First-principles data

* Ga₅NiLa (P4/mmm): HSE06 hybrid DFT minimum optical phonon frequency ω_min at the Γ point (imaginary modes negative) 47.43 cm-1
* B₅P₃Sb₂ (R3m): SevenNet-0+D3(BJ) (machine-learned potential) minimum optical phonon frequency ω_min at the Γ point (imaginary modes negative) 63.57 cm-1
* InRb₃P₂ (Ibam): r2SCAN meta-GGA minimum optical phonon frequency ω_min at the Γ point (imaginary modes negative) 42.14 cm-1
* CaPtMnSi2 (I-4m2): MACE-MPA-0 (machine-learned potential) minimum optical phonon frequency ω_min at the Γ point (imaginary modes negative) 114.2 cm-1
* Hf3Si2 (P4/mbm), -1% biaxial strain in the (001) plane: r2SCAN meta-GGA minimum optical phonon frequency ω_min at the Γ point (imaginary modes negative) 101.3 cm-1
* TaLuN₂ (P6₃/mmc): SevenNet-0 (machine-learned potential) minimum optical phonon frequency ω_min at the Γ point (imaginary modes negative) 80.42 cm-1
* ZnCoBa₂N (P4/mmm): HSE06 hybrid DFT minimum optical phonon frequency ω_min at the Γ point (imaginary modes negative) 37.96 cm-1
* Mo₆W₄TiZr (C2/m): HSE06 hybrid DFT minimum optical phonon frequency ω_min at the Γ point (imaginary modes negative) 120.5 cm-1
* HfZr2S2Se4 (P3m1), at 3 GPa: MACE-MPA-0+D3(BJ) (machine-learned potential) minimum optical phonon frequency ω_min at the Γ point (imaginary modes negative) 24.06 cm-1
* YSi2 (P6/mmm), +2.4% uniaxial strain along [1-100]: HISS minimum optical phonon frequency ω_min at the Γ point (imaginary modes negative) 100.8 cm-1
* Cd2HgS2Te (Imm2): PET-OMAD-S (machine-learned potential) minimum optical phonon frequency ω_min at the Γ point (imaginary modes negative) 20.77 cm-1, average lattice thermal conductivity at room temperature 0.885 W m⁻¹ K⁻¹, orientation-averaged phonon thermal conductivity at room temperature for isotopically pure material 0.892 W m⁻¹ K⁻¹
* Mo₂WS₂Se₄ (Cm), +2.4% strain along [010], no Poisson relaxation: rVV10 minimum optical phonon frequency ω_min at the Γ point (imaginary modes negative) 87.75 cm-1
* MgS (P4₂/mnm): r2SCAN meta-GGA minimum optical phonon frequency ω_min at the Γ point (imaginary modes negative) 45.91 cm-1, average lattice thermal conductivity at room temperature 20.42 W m⁻¹ K⁻¹, basal-plane (⊥ c) lattice thermal conductivity at room temperature 18.09 W m⁻¹ K⁻¹, κL,c(300 K) 25.08 W m⁻¹ K⁻¹, orientation-averaged phonon thermal conductivity at room temperature for isotopically pure material 21.16 W m⁻¹ K⁻¹
* Ga₂SeS (R3m), uniaxial strain ε = +0.5% along [1-100]: SevenNet-l3i5+D3(BJ) (machine-learned potential) minimum optical phonon frequency ω_min at the Γ point (imaginary modes negative) 14.41 cm-1
* α-NbO₂, -0.5% biaxial strain parallel to (001): DFT (PBEsol) minimum optical phonon frequency ω_min at the Γ point (imaginary modes negative) 65.23 cm-1
* In₂Tl₃I₅ (C2/m): DFT (PBEsol) minimum optical phonon frequency ω_min at the Γ point (imaginary modes negative) 26.12 cm-1